- Ba$_2$Bi$_2$O$_2$S$_3$ (C2/m), positive charge carriers (holes): HSE06 + spin-orbit coupling max. power factor/τ (Seebeck magnitude ≥ 100 μV/K, T = 300 K) 9.4 ×10¹⁰ W/(m K² s)
- HgSnS (Cmcm), n-type carriers: HSE06 + spin-orbit coupling peak τ-scaled power factor σS²/τ at 300 K 3.4 ×10¹⁰ W/(m K² s), peak τ-scaled power factor σS²/τ at 600 K 7.7 ×10¹⁰ W/(m K² s), peak τ-scaled power factor σS²/τ at 900 K 14 ×10¹⁰ W/(m K² s)
- pyrochlore Sn$_2$Ta$_2$O$_7$, positive charge carriers (holes): r²SCAN + spin-orbit coupling (remark: The undoped crystal's own electrons and holes change the coefficient by 10 μV/K or more up to 10¹⁸ per cm³ at 900 K, and the second set's often at heavier doping and lower temperature too. Those values hang on the gap, and on giving electrons and holes the same relaxation time. r2SCAN usually makes a gap too narrow. HSE06 gives these bands a gap of 2.27 eV; The holes are so heavy that they may hop rather than move in bands, which the calculation assumes) peak τ-scaled power factor σS²/τ at 300 K 13 ×10¹⁰ W/(m K² s), peak τ-scaled power factor σS²/τ at 600 K 10 ×10¹⁰ W/(m K² s), peak τ-scaled power factor σS²/τ at 900 K 7.9 ×10¹⁰ W/(m K² s)
- defect chalcopyrite ZnGa$_2$Te$_4$, positive charge carriers (holes): r²SCAN + spin-orbit coupling peak τ-scaled power factor σS²/τ at 300 K 6.1 ×10¹⁰ W/(m K² s), peak τ-scaled power factor σS²/τ at 600 K 19 ×10¹⁰ W/(m K² s), peak τ-scaled power factor σS²/τ at 900 K 35 ×10¹⁰ W/(m K² s)
- Ba2SrS3 (Immm), electrons: r²SCAN + spin-orbit coupling peak τ-scaled power factor σS²/τ at 300 K 10 ×10¹⁰ W/(m K² s), peak τ-scaled power factor σS²/τ at 600 K 28 ×10¹⁰ W/(m K² s), peak τ-scaled power factor σS²/τ at 900 K 49 ×10¹⁰ W/(m K² s)
- Cu$_2$BeSiS$_4$ (I$\bar{4}$2m), n-type carriers: r²SCAN + spin-orbit coupling peak τ-scaled power factor σS²/τ at 300 K 23 ×10¹⁰ W/(m K² s), peak τ-scaled power factor σS²/τ at 600 K 74 ×10¹⁰ W/(m K² s), peak τ-scaled power factor σS²/τ at 900 K 120 ×10¹⁰ W/(m K² s)
- ZrCl$_4$ (P2/c), positive charge carriers (holes): HSE06 + spin-orbit coupling peak τ-scaled power factor σS²/τ at 300 K 15 ×10¹⁰ W/(m K² s), peak τ-scaled power factor σS²/τ at 600 K 22 ×10¹⁰ W/(m K² s), peak τ-scaled power factor σS²/τ at 900 K 24 ×10¹⁰ W/(m K² s)
- SrCaLaSbO$_6$ (Pc), n-type carriers: HSE06 + spin-orbit coupling peak τ-scaled power factor σS²/τ at 300 K 2.9 ×10¹⁰ W/(m K² s), peak τ-scaled power factor σS²/τ at 600 K 7.8 ×10¹⁰ W/(m K² s)
- chalcopyrite CuBSe$_2$, positive charge carriers (holes): r²SCAN + spin-orbit coupling max. power factor/τ (Seebeck magnitude ≥ 100 μV/K, T = 300 K) 6.7 ×10¹⁰ W/(m K² s)
- AgHgSbSe2 (P21/m), holes: HSE06 + spin-orbit coupling max. power factor/τ (Seebeck magnitude ≥ 100 μV/K, T = 300 K) 3.0 ×10¹⁰ W/(m K² s), max. power factor/τ (Seebeck magnitude ≥ 100 μV/K, T = 600 K) 12 ×10¹⁰ W/(m K² s)
- Sr$_2$CaP$_2$ (Cmc2$_1$), n-type carriers: r²SCAN + spin-orbit coupling peak τ-scaled power factor σS²/τ at 300 K 6.8 ×10¹⁰ W/(m K² s), peak τ-scaled power factor σS²/τ at 600 K 18 ×10¹⁰ W/(m K² s), peak τ-scaled power factor σS²/τ at 900 K 29 ×10¹⁰ W/(m K² s)
- AuAlSe2 (P42/m), holes: r²SCAN + spin-orbit coupling peak τ-scaled power factor σS²/τ at 300 K 7.8 ×10¹⁰ W/(m K² s), peak τ-scaled power factor σS²/τ at 600 K 18 ×10¹⁰ W/(m K² s), peak τ-scaled power factor σS²/τ at 900 K 26 ×10¹⁰ W/(m K² s)
- BaZrGe$_2$O$_7$ (C2), positive charge carriers (holes): r²SCAN + spin-orbit coupling peak τ-scaled power factor σS²/τ at 300 K 15 ×10¹⁰ W/(m K² s), peak τ-scaled power factor σS²/τ at 600 K 23 ×10¹⁰ W/(m K² s), peak τ-scaled power factor σS²/τ at 900 K 23 ×10¹⁰ W/(m K² s)
- YAg$_3$Te$_3$ (R$\bar{3}$), positive charge carriers (holes): r²SCAN + spin-orbit coupling max. power factor/τ (Seebeck magnitude ≥ 100 μV/K, T = 300 K) 2.1 ×10¹⁰ W/(m K² s)
- YAgMgTe3 (P21/m), holes: HSE06 + spin-orbit coupling peak τ-scaled power factor σS²/τ at 300 K 4.5 ×10¹⁰ W/(m K² s), peak τ-scaled power factor σS²/τ at 600 K 13 ×10¹⁰ W/(m K² s), peak τ-scaled power factor σS²/τ at 900 K 22 ×10¹⁰ W/(m K² s)
- Cu$_2$MgSe$_2$ (R$\bar{3}$m), positive charge carriers (holes): r²SCAN + spin-orbit coupling (remark: The undoped crystal's own electrons and holes change the coefficient by 10 μV/K or more up to 10¹⁸ per cm³ at 600 K and up to 10¹⁹ at 900 K, and the second set's often at heavier doping and lower temperature too. Those values, of which some even have their sign reversed, hang on the gap, and on giving electrons and holes the same relaxation time. r2SCAN usually makes a gap too narrow. HSE06 gives these bands a gap of 1.27 eV) peak τ-scaled power factor σS²/τ at 300 K 26 ×10¹⁰ W/(m K² s), peak τ-scaled power factor σS²/τ at 600 K 69 ×10¹⁰ W/(m K² s), peak τ-scaled power factor σS²/τ at 900 K 96 ×10¹⁰ W/(m K² s)